HSEsol run on Al2PtEu (#63) finished: average DOS within approximately ±0.2 eV of the Fermi level = 0.402 states/eV per atom, DOS spin polarization near E_F = 14.64 %, maximum atom-resolved spin moment = 6.954 μ_B
rev-vdW-DF2 run on SbSe2 (#164) finished: average DOS within approximately ±0.2 eV of the Fermi level = 0.607 states/eV per atom, Fermi velocity averaged over the Fermi surface = 5.410 10⁵ m/s, energy relative to the C2/m phase = 55.61 meV atom⁻¹